Ge₃LuNa₂Zn₃ (space group P3m1)
functional: DFT (r2SCAN)
density: 5.92 g/cm³
energy above competing phases: 33 meV/atom
cohesive energy: 2.81 eV/atom
states at Fermi level: 0.25 per eV per atom

ZrBeC (space group P-6m2)
functional: DFT-PBEsol
density: 6.10 g/cm³
states at Fermi level: 0.06 per eV per atom

Ac₃CaP₂Te₂ (space group R3̄m)
functional: DFT (r2SCAN)
density: 6.51 g/cm³
energy above competing phases: -1 meV/atom
cohesive energy: 4.85 eV/atom
states at Fermi level: 0.18 per eV per atom

cotunnite (Cl₂Pb) (space group Pnma)
functional: DFT (r2SCAN)
density: 5.76 g/cm³
energy above competing phases: -733 meV/atom
cohesive energy: 3.20 eV/atom
measured: density = 5.8 g/cm³ (cotunnite), cohesive energy = 797.8 kJ/mol (standard enthalpy of atomisation at 298 K)

Ca₂K₂OTe₂ (space group I4/mmm)
functional: r²SCAN+rVV10
density: 3.58 g/cm³
energy above competing phases: 29 meV/atom
cohesive energy: 3.99 eV/atom

Pb₂SmTl (space group P4/mmm)
functional: DFT (r2SCAN)
density: 11.21 g/cm³
energy above competing phases: -9 meV/atom
states at Fermi level: 0.34 per eV per atom

V4Co2Ni3Si3 (space group C2)
functional: DFT (r2SCAN)
density: 6.95 g/cm³
energy above competing phases: 40 meV/atom
cohesive energy: 5.14 eV/atom
states at Fermi level: 0.58 per eV per atom

KNaSb2S4 (space group P21)
functional: r²SCAN+rVV10
density: 3.48 g/cm³
energy above competing phases: 28 meV/atom
cohesive energy: 3.31 eV/atom

cuprite (Cu₂O), under biaxial strain of -0.5% in the (001) plane
functional: DFT-PBEsol
density: 6.276 g/cm³
mean distance to the nearest neighbour: 1.832 Å
shortest distance from O to its first shell of neighbours: 1.832 Å
longest distance from O to its first shell of neighbours: 1.832 Å
strain normal to the (001) plane: 0.897 %
measured: unstrained Cu2O (Pn-3m): density = 6 g/cm³ (293 to 298 K)

CrFLiO₄V (space group P1̄)
functional: r²SCAN+U
density: 3.45 g/cm³
energy above competing phases: 27 meV/atom

Ca2Cu4Si3P (space group P4mm)
functional: DFT (r2SCAN)
density: 4.72 g/cm³
energy above competing phases: 15 meV/atom
cohesive energy: 4.23 eV/atom
states at Fermi level: 0.26 per eV per atom

Ac3Pt4Ge4 (space group Immm)
functional: DFT (r2SCAN)
density: 11.63 g/cm³
energy above competing phases: 30 meV/atom
cohesive energy: 5.50 eV/atom
states at Fermi level: 0.58 per eV per atom

NbWC (space group P4/nmm)
functional: DFT (r2SCAN)
density: 12.20 g/cm³
energy above competing phases: 58 meV/atom
cohesive energy: 7.73 eV/atom
states at Fermi level: 0.45 per eV per atom

YPt2Al (space group P63/mmc)
functional: DFT (r2SCAN)
density: 11.28 g/cm³
energy above competing phases: 20 meV/atom
cohesive energy: 6.03 eV/atom
states at Fermi level: 0.50 per eV per atom

InPd₂Th₂ (space group P4/mbm)
functional: DFT (r2SCAN)
density: 10.94 g/cm³
energy above competing phases: -52 meV/atom
cohesive energy: 5.34 eV/atom
states at Fermi level: 0.70 per eV per atom

As₂Mg₃ (space group P4̄m2)
functional: BEEF-vdW
density: 3.00 g/cm³
measured: As2Mg3 (phase not stated): density = 3.15 g/cm³ (298 K)

B1 CaTe
functional: DFT-PBEsol
density: 4.472 g/cm³
mean distance to the nearest neighbour: 3.146 Å
lattice constant a: 6.292 Å
mean distance from the Ca site to its 6 nearest neighbours: 3.146 Å
measured: density = 4.33 g/cm³ (B1), a = 6.358 Å (cubic)

ordered RbI₀.₇₅Br₀.₂₅ (space group Pm3̄m)
functional: DFT-PBEsol
density: 3.575 g/cm³
mean distance to the nearest neighbour: 3.599 Å
lattice constant a: 7.197 Å
mean distance from I to its 6 nearest neighbours: 3.599 Å
mean distance from Br to its 6 nearest neighbours: 3.599 Å

RbLi3Br4 (space group Pmn21)
functional: DFT (r2SCAN)
density: 2.96 g/cm³
energy above competing phases: 41 meV/atom
cohesive energy: 3.12 eV/atom

C₂FeMn₃ (space group Pm)
functional: DFT (r2SCAN)
density: 6.67 g/cm³
energy above competing phases: 44 meV/atom
cohesive energy: 4.94 eV/atom
states at Fermi level: 0.42 per eV per atom

LaLuSc2O6 (space group Pmc21)
functional: DFT (r2SCAN)
density: 6.58 g/cm³
energy above competing phases: 41 meV/atom
cohesive energy: 7.14 eV/atom

CuPdZn₂ (space group Fm3̄m)
functional: DFT-PBE
density: 9.02 g/cm³
energy above competing phases: 23 meV/atom
cohesive energy: 2.67 eV/atom
states at Fermi level: 0.32 per eV per atom

ClIZn (space group P3₁)
functional: r²SCAN+rVV10
density: 4.06 g/cm³
energy above competing phases: 42 meV/atom
cohesive energy: 2.49 eV/atom

zircon-type O₄SiZr
functional: DFT (r2SCAN)
density: 4.63 g/cm³
energy above competing phases: -41 meV/atom
cohesive energy: 7.02 eV/atom
measured: density = 4.7 g/cm³ (zircon, mineral)